When orthorhombic NiRhZn$_{6}$ (Fmmm) is calculated with DFT (r2SCAN), the mean Bader basin volume (Ni) is 12.7 Å³, the mean Bader basin volume (Rh) is 17.0 Å³ and the mean Bader basin volume (Zn) is 12.7 Å³. We ran DFT (r2SCAN) on hexagonal WO$_{3}$ (P6$_{3}$cm) and found that its mean Bader basin volume (W) is 8.9 Å³ and its mean Bader basin volume (O) is 14.7 Å³. We ran r²SCAN+U+rVV10 on RbAgCoBr5 (C2/c) and found that its mean Bader basin volume (Rb) is 28.5 Å³, its mean Bader basin volume (Ag) is 18.3 Å³, its mean Bader basin volume (Co) is 14.0 Å³ and its mean Bader basin volume (Br) is 37.7 Å³. We ran r²SCAN+rVV10 on orthorhombic NbTe$_{5}$ (Cmcm) and found that its mean Bader basin volume (Nb) is 15.2 Å³ and its mean Bader basin volume (Te) is 35.2 Å³. We ran r²SCAN+U on β2-F₆Na₂U and found that its mean Bader basin volume (Na) is 8.3 Å³, its mean Bader basin volume (U) is 15.3 Å³ and its mean Bader basin volume (F) is 13.7 Å³. When monoclinic Fe$_{2}$V$_{4}$O$_{13}$ (P2$_{1}$/c) is calculated with r²SCAN+U, the mean Bader basin volume (Fe) is 7.5 Å³, the mean Bader basin volume (V) is 7.7 Å³ and the mean Bader basin volume (O) is 16.6 Å³. When monoclinic La$_{6}$P$_{5}$S (C2/m) is calculated with r²SCAN+rVV10, the mean Bader basin volume (La) is 22.4 Å³, the mean Bader basin volume (P) is 32.6 Å³ and the mean Bader basin volume (S) is 29.9 Å³. We ran DFT (r2SCAN) on HfCuZnSn (Pmmm) and found that its mean Bader basin volume (Hf) is 15.0 Å³, its mean Bader basin volume (Cu) is 15.8 Å³, its mean Bader basin volume (Zn) is 15.9 Å³ and its mean Bader basin volume (Sn) is 22.1 Å³. We ran DFT (r2SCAN) on Hf3TiIn (Cmcm) and found that its mean Bader basin volume (Hf) is 21.2 Å³, its mean Bader basin volume (Ti) is 14.9 Å³ and its mean Bader basin volume (In) is 26.3 Å³. We ran DFT (r2SCAN) on tetragonal SrGa$_{4}$Al$_{3}$ (P4/mmm) and found that its mean Bader basin volume (Sr) is 19.8 Å³, its mean Bader basin volume (Ga) is 24.9 Å³ and its mean Bader basin volume (Al) is 15.7 Å³. We ran r²SCAN+rVV10 on orthorhombic InSbSe$_{3}$ (Cmc2$_{1}$) and found that its mean Bader basin volume (In) is 17.6 Å³, its mean Bader basin volume (Sb) is 21.8 Å³ and its mean Bader basin volume (Se) is 31.4 Å³. We ran r²SCAN+rVV10 on monoclinic Ba$_{2}$LaUS$_{6}$ (P2$_{1}$/c) and found that its mean Bader basin volume (Ba) is 27.6 Å³, its mean Bader basin volume (La) is 20.8 Å³, its mean Bader basin volume (U) is 18.1 Å³ and its mean Bader basin volume (S) is 32.2 Å³. We ran r²SCAN+rVV10 on C6H15Cu6NS5 (P-1) and found that its mean Bader basin volume (N) is 20.7 Å³, its mean Bader basin volume (H) is 6.2 Å³, its mean Bader basin volume (Cu) is 14.6 Å³, its mean Bader basin volume (C) is 11.0 Å³ and its mean Bader basin volume (S) is 21.1 Å³. When hexagonal ZrTiAs$_{2}$ (P6$_{3}$mc) is calculated with DFT (r2SCAN), the mean Bader basin volume (Zr) is 14.4 Å³, the mean Bader basin volume (Ti) is 10.5 Å³ and the mean Bader basin volume (As) is 25.3 Å³. When orthorhombic K$_{5}$AuO$_{2}$I$_{2}$ (Pbam) is calculated with r²SCAN+rVV10, the mean Bader basin volume (K) is 20.5 Å³, the mean Bader basin volume (Au) is 30.6 Å³, the mean Bader basin volume (O) is 17.7 Å³ and the mean Bader basin volume (I) is 51.2 Å³. We ran r²SCAN+U+rVV10 on trigonal RbTlMn$_{2}$Br$_{8}$ (P-3) and found that its mean Bader basin volume (Rb) is 31.7 Å³, its mean Bader basin volume (Tl) is 19.6 Å³, its mean Bader basin volume (Mn) is 15.1 Å³ and its mean Bader basin volume (Br) is 37.7 Å³. We ran r²SCAN+rVV10 on monoclinic NiTe$_{2}$Se$_{2}$ (C2/m) and found that its mean Bader basin volume (Ni) is 12.1 Å³, its mean Bader basin volume (Te) is 28.8 Å³ and its mean Bader basin volume (Se) is 28.4 Å³. We ran DFT (r2SCAN) on Bi1 Fr1 O3 (R-3) and found that its mean Bader basin volume (Fr) is 39.3 Å³, its mean Bader basin volume (Bi) is 13.8 Å³ and its mean Bader basin volume (O) is 17.3 Å³. We ran r²SCAN+U on triclinic Ca$_{3}$LaCr$_{2}$Ti$_{2}$O$_{12}$ (P1) and found that its mean Bader basin volume (Ca) is 11.4 Å³, its mean Bader basin volume (La) is 16.6 Å³, its mean Bader basin volume (Cr) is 7.0 Å³, its mean Bader basin volume (Ti) is 6.6 Å³ and its mean Bader basin volume (O) is 12.1 Å³. When Li8ZrO6 (R-3) is calculated with DFT (r2SCAN), the mean Bader basin volume (Li) is 2.9 Å³, the mean Bader basin volume (Zr) is 10.0 Å³ and the mean Bader basin volume (O) is 16.6 Å³. We ran DFT (r2SCAN) on tetragonal HfFeIr$_{4}$Zn$_{2}$ (P4/mmm) and found that its mean Bader basin volume (Hf) is 11.1 Å³, its mean Bader basin volume (Fe) is 9.4 Å³, its mean Bader basin volume (Ir) is 18.7 Å³ and its mean Bader basin volume (Zn) is 10.1 Å³. We ran DFT (r2SCAN) on hexagonal YCo$_{3}$Sn$_{2}$ (P6/mmm) and found that its mean Bader basin volume (Y) is 16.5 Å³, its mean Bader basin volume (Co) is 16.3 Å³ and its mean Bader basin volume (Sn) is 19.8 Å³. When orthorhombic La$_{3}$Rh$_{6}$Bi$_{5}$ (Pmmn) is calculated with DFT (r2SCAN), the mean Bader basin volume (La) is 22.7 Å³, the mean Bader basin volume (Rh) is 21.3 Å³ and the mean Bader basin volume (Bi) is 25.6 Å³. We ran DFT (r2SCAN) on Zr8Co2Ru (C2/m) and found that its mean Bader basin volume (Zr) is 17.8 Å³, its mean Bader basin volume (Co) is 22.2 Å³ and its mean Bader basin volume (Ru) is 29.7 Å³. When KAl9O14 (P21/c) is calculated with DFT (r2SCAN), the mean Bader basin volume (K) is 18.5 Å³, the mean Bader basin volume (Al) is 3.4 Å³ and the mean Bader basin volume (O) is 15.0 Å³. We ran DFT (r2SCAN) on orthorhombic Y$_{5}$In (Cmmm) and found that its mean Bader basin volume (Y) is 26.7 Å³ and its mean Bader basin volume (In) is 45.5 Å³. We ran DFT (r2SCAN) on monoclinic K$_{3}$Y$_{2}$HfS$_{6}$ (C2/m) and found that its mean Bader basin volume (K) is 20.5 Å³, its mean Bader basin volume (Y) is 14.8 Å³, its mean Bader basin volume (Hf) is 13.2 Å³ and its mean Bader basin volume (S) is 31.6 Å³. We ran DFT (r2SCAN) on orthorhombic Ce$_{3}$Os (Pnma) and found that its mean Bader basin volume (Ce) is 27.6 Å³ and its mean Bader basin volume (Os) is 30.4 Å³. We ran DFT (r2SCAN) on orthorhombic LaPtZnGa$_{2}$ (Imm2) and found that its mean Bader basin volume (La) is 22.0 Å³, its mean Bader basin volume (Pt) is 25.5 Å³, its mean Bader basin volume (Zn) is 15.5 Å³ and its mean Bader basin volume (Ga) is 17.9 Å³. We ran DFT (r2SCAN) on orthorhombic La$_{2}$OSe$_{2}$ (Ibam) and found that its mean Bader basin volume (La) is 20.9 Å³, its mean Bader basin volume (O) is 12.6 Å³ and its mean Bader basin volume (Se) is 34.0 Å³. We ran DFT (r2SCAN) on rhombohedral YMg$_{2}$Au$_{2}$Ga$_{2}$ (R-3m) and found that its mean Bader basin volume (Y) is 16.2 Å³, its mean Bader basin volume (Mg) is 6.9 Å³, its mean Bader basin volume (Au) is 34.5 Å³ and its mean Bader basin volume (Ga) is 20.3 Å³. We ran DFT (r2SCAN) on Y3WC3 (Cmcm) and found that its mean Bader basin volume (Y) is 14.9 Å³, its mean Bader basin volume (W) is 21.9 Å³ and its mean Bader basin volume (C) is 18.0 Å³.